r²SCAN+rVV10 predicts that NbTe2 (space group P63/mmc) has a barrier to sliding of 2.08 meV/Å² and a barrier to sliding, at the harder gap if there are two of 2.08 meV/Å².
rev-vdW-DF2 predicts that ZnSbBr (space group Cmcm) has a barrier to sliding of 5.60 meV/Å² and a barrier to sliding, at the harder gap if there are two of 5.60 meV/Å².
r²SCAN+rVV10 gives BeAuF7 (space group P3) a barrier to sliding of 0.85 meV/Å² and a barrier to sliding, at the harder gap if there are two of 0.85 meV/Å².